compound	space group	functional	remark	result
perovskite YFeO3	-	r²SCAN	doubtful	cell volume 226.9 Å³; number of formula units Z 4; volume per atom 11.35 Å³
cerussite (PbCO3)	Pnma	r2SCAN+rVV10	-	cell volume V (Z = 4) 263.8 Å³